Calculated properties

Within r²SCAN+SOC, C₃Pb₂Si₃ (space group Pm, no. 6) is found to have a cell volume V of 132.4 Å³ and a number of atoms in the cell of 8. Nb₂PSi (space group P4mm, no. 99) was studied in PBEsol, where its cell volume V equals 61.12 Å³ and its number of formula units Z equals 1. Fe₃Ga₃Mn₂ (space group Pmmm, no. 47) was studied in r2SCAN, where its cell volume V equals 103.5 Å³, its number of formula units Z equals 1 and its volume per atom equals 12.94 Å³. Within PET-OMat-S (machine-learned potential), Mn2Co5Pt (space group P4mm) is found to have a cell volume V of 97.21 Å³, a number of formula units Z of 1 and a volume per atom of 12.15 Å³. Within r2SCAN, B4NPAs2 (space group Pm) is found to have a cell volume V (8 atoms) of 88.71 Å³ and a volume per atom of 11.09 Å³. CoCu₂Pt (space group I4̄m2, no. 119) was studied in MACE-MPA-0 (machine-learned potential), where its cell volume V (8 atoms) equals 101.9 Å³. MgPbSSe (space group Pmm2, no. 25) was studied in PBE, where its cell volume V (4 atoms) equals 106.2 Å³. Within MACE-MPA-0 (machine-learned potential), CdMgS₂ (space group R3m, no. 160) is found to have a cell volume V (hexagonal axes) of 592.8 Å³ and a number of atoms in the cell of 24. Within r²SCAN+rVV10, GeSeTe (space group I2₁2₁2₁, no. 24) is found to have a cell volume V of 368.9 Å³ and a number of atoms in the cell of 12. Within PET-MAD-S 1.6 (machine-learned potential), RuRh2Ga3 (space group P4/mmm) is found to have a cell volume V (Z = 1) of 80.93 Å³ and a volume per atom of 13.49 Å³. Within rev-vdW-DF2, HfPtVS6 (space group P312) is found to have a cell volume V of 176.7 Å³, a number of formula units Z of 1 and a volume per atom of 19.63 Å³. Within HSE06, chalcopyrite AgAlSe2 (space group I-42d) is found to have a cell volume V (Z = 4) of 396.8 Å³. Br₈Ce₂KNa (space group P2/m, no. 10) was studied in r²SCAN+U, where its cell volume V equals 448.2 Å³ and its number of formula units Z equals 1. Within PBE, Ge₂TiY₂ (space group P4/mbm, no. 127) is found to have a cell volume V of 218.7 Å³ and a number of atoms in the cell of 10. CoGaHgNi (space group Pmmm, no. 47) was studied in r2SCAN, where its cell volume V (4 atoms) equals 53.81 Å³ and its volume per atom equals 13.45 Å³. Within r2SCAN, HfNiS₂ (space group P3m1, no. 156) is found to have a cell volume V (Z = 1) of 66.88 Å³. Within MACE-MPA-0 (machine-learned potential), N₆Nb₅V (space group P6̄, no. 174) is found to have a cell volume V of 134.7 Å³ and a number of formula units Z of 1. Within SevenNet-l3i5 (machine-learned potential), Au₅CuSn₆ (space group P3̄m1, no. 164) is found to have a cell volume V of 277.2 Å³ and a number of formula units Z of 1. Within PBEsol, Cd₃Se₄Zn (space group Pc, no. 7) is found to have a cell volume V (16 atoms) of 426.6 Å³. Hf₂O₂₄SbTi₉ (space group P2, no. 3) was studied in HSE06, where its cell volume V equals 769.7 Å³ and its number of formula units Z equals 2. Within PBEsol, AgRu₃Y₂ (space group R3̄m, no. 166) is found to have a cell volume V (hexagonal axes) of 320.8 Å³ and a number of formula units Z of 3. Within PBEsol, Al₃Ga₃Ni₄V₂ (space group I4/mmm, no. 139) is found to have a cell volume V (24 atoms) of 297.8 Å³ and a volume per atom of 12.41 Å³. Within SevenNet-l3i5 (machine-learned potential), Ba₂Bi₂O₂Se₃ (space group C2/m, no. 12) is found to have a cell volume V of 495.0 Å³ and a number of formula units Z of 2. Within r2SCAN, SrCu2BS4 (space group I-42m) is found to have a cell volume V (16 atoms) of 280.3 Å³.